Computed values

## La₂Co₄Ge₃As (space group P4mm)
DFT-r2SCAN results
magnetic moment: 0.35 μB/atom

## TaNbMn₂Cr₂ (space group Imm2)
DFT-r2SCAN results
remark: doubtful
magnetic moment: 0.51 μB/atom